As<sub>2</sub>Ni<sub>5</sub>O<sub>12</sub> (010) (space group C2/m) | DFT (r2SCAN) | vacuum work function 4.84 eV
B<sub>6</sub>CoSc<sub>2</sub> (space group Pbam) | DFT (r2SCAN) | μ_0M_s 0.16 T | degree of spin polarisation at the Fermi energy 44 %
BaLaPt<sub>10</sub> (space group Pmmm) | DFT (r2SCAN) | closest Pt–Pt contact distance 2.67 Å | minimum La–Pt interatomic distance 3.12 Å | minimum Ba–Pt interatomic distance 3.20 Å
Al<sub>2</sub>InSr<sub>6</sub> (space group Immm) | DFT (r2SCAN) | heat of formation -0.21 eV atom⁻¹
CaGe<sub>2</sub>Ni<sub>2</sub> (102) (space group I4/mmm), no spin | DFT (PBEsol) | vacuum work function 3.69 eV
STeTh (space group Pnma) | DFT (r2SCAN) | r²SCAN energy gap without spin-orbit interaction 0.45 eV
CaFeLaO<sub>6</sub>V (space group Pc) | r²SCAN+U | largest sphere-integrated spin magnetisation 3.95 μ_B | mean spin splitting ⟨ΔE<sub>s</sub>⟩ of the filled bands (topmost 1 eV) 0.014 eV | mean spin-splitting energy over the first 1 eV of the unoccupied bands 0.014 eV | min E(other magnetic orders) − min E(altermagnetic orders) 3.1 meV per magnetic atom
Cu<sub>3</sub>GaTi<sub>2</sub> (space group P4/mmm) | DFT (LDA) (remark: doubtful) | atomic volume 13.2 A^3/atom